Calculations on Mg2ZnO3 (Cmc21, orthorhombic) with r²SCAN yield an elastic constant (C11) of 204 GPa, an elastic constant (C12) of 111 GPa, an elastic constant (C13) of 99.8 GPa, an elastic constant (C22) of 203 GPa, an elastic constant (C23) of 99.9 GPa and an elastic constant (C33) of 172 GPa.